First-principles data

1. InRuO4 in P21/c, ion: O, by: vacancy, directions: 3: a search for hops corrected in HSE06 (with a learned potential, which alone relaxed some or all structures) migration barrier for O by vacancies in all three directions, by HSE06 1.91 eV